According to DFT-r2SCAN, PdGaAl [F-43m] has a net moment per formula unit of 0.00 μB.
According to DFT-HSE06, Y3Al3V2O12 [Ia-3d] (remark: the magnetic order is undecided) has a net moment per formula unit of 4.0 μB.
At the MS2 level, ilmenite-type MnGeO3 [R-3] shows a net moment per formula unit of 0.00 μB.
At the DFT-r2SCAN level, GaMo3O6 [P1] (remark: the magnetic order is undecided) shows a net moment per formula unit of 0.01 μB.
At the DFT-r2SCAN level, Ti4Pd4Au [I4/mmm] shows a net moment per formula unit of 2.17 μB.
At the DFT-HSE06 level, SrCaGe [Pnma] shows a net moment per formula unit of 0.00 μB.
At the DFT-r2SCAN level, HfTaSi [Pnma] shows a net moment per formula unit of 0.00 μB.
At the DFT-PBE level, Ca3MnAl9Si5 [P-62m] shows a net moment per formula unit of 0.00 μB.
At the r2SCAN0 level, PbAl2O4 [Ama2] shows a net moment per formula unit of 0.00 μB.
According to DFT-PBEsol, TlCuMgSe2 [Cccm] has a net moment per formula unit of 0.00 μB.
According to DFT-r2SCAN, Ac4Pd11Au [I4/mmm] has a net moment per formula unit of 0.00 μB.
According to DFT-PBEsol, RuCo3Ag [R3m] (remark: another spin order may be lower) has a net moment per formula unit of 4.69 μB.
At the r2SCAN+rVV10 level, Ca2HgPb2SnAs2Se2 [R-3m] shows a net moment per formula unit of 0.00 μB.
According to DFT-r2SCAN, Ba5Ta4O15 [P-3m1] has a net moment per formula unit of 0.00 μB.
At the r2SCANh level, Li2CuSnBS5 [C222_1] shows a net moment per formula unit of 0.00 μB.
According to PBEsol+SOC, Fe4PdPt3 [I4/mmm] (remark: another spin order may be lower) has a net moment per formula unit of 13.09 μB.
At the DFT-r2SCAN level, Zr2N2Po [P4_2/nmc] shows a net moment per formula unit of 0.00 μB.
According to DFT-r2SCAN, TaMoFe4GaGe [P4/mmm] has a net moment per formula unit of 0.00 μB.
According to DFT-r2SCAN, Co2CuSn [P4/mmm] (remark: doubtful: it relaxed to a cell whose proportions differ from the given one's by over 8%; another spin order may be lower) has a net moment per formula unit of 3.10 μB.
According to rVV10, Sr2CuI6 [C2/m] (remark: another spin order may be lower) has a net moment per formula unit of 0.74 μB.
At the rev-vdW-DF2 level, LaSnBi [Cmcm] shows a net moment per formula unit of 0.00 μB.
According to DFT-r2SCAN, Bi2CrGeO8 [P21/m] has a net moment per formula unit of 0.00 μB.
At the DFT-PBE level, KIO4 [I4_1/a] shows a net moment per formula unit of 0.00 μB.
At the HSE03 level, LiVNbO4 [P4322] (remark: not the ground state) shows a net moment per formula unit of 3.00 μB.